First-principles data

AgScS2 in R-3m by DFT-r2SCAN => net moment 0.00 μB/formula unit
Pb3ZrTiRuO9 in Amm2 by TASK (remark: another spin order may be lower) => net moment per formula unit 2.00 μB
Ni5Te4 in I4/m, no. 87 by DFT-r2SCAN (remark: the magnetic order is undecided) => net moment 0.00 μB per formula unit
Sr2MgRuO6 in Fm-3m, no. 225 by DFT-r2SCAN => magnetic moment 2.0 μB per formula unit
MnGa4 in Im-3m, no. 229 by LDA (VWN) => total magnetic moment per formula unit 0.00 μB
ThRh2Si2 in I4/mmm by DFT-r2SCAN => net moment per formula unit 0.00 μB
KLiS in P4/nmm, no. 129 by r2SCANh => total magnetic moment 0.00 μB/formula unit
VCl3 in R-3c, no. 167 by r2SCAN+U+rVV10 => total spin moment per formula unit 2.0 μB
MgAl3Si6 in Pmma, no. 51 by DFT-r2SCAN => net moment 0.00 μB per formula unit
GeSbTe3 in R3m, no. 160 by vdW-DF-cx => magnetic moment 0.00 μB/formula unit
Y8N7 in Fm-3m, no. 225 by DFT-r2SCAN => net magnetic moment per formula unit 0.00 μB
MnSb2VO6 in C2/c, no. 15 by DFT-r2SCAN (remark: another spin order may be lower) => total spin moment per formula unit 6.0 μB
ReS2Br8 in C2/m, no. 12 by r2SCAN+rVV10 => total spin moment 3.00 μB/formula unit
BaAg2Sb2 in C2/m, no. 12 by r2SCAN+rVV10 => total spin moment 0.00 μB/formula unit
Ba2Ag(PO4)2 in C2/m, no. 12 by DFT-HSE06 => total magnetic moment per formula unit 0.00 μB
Co4InTl in P-6m2, no. 187 by DFT-PBEsol (remark: another spin order may be lower) => total magnetic moment per formula unit 4.30 μB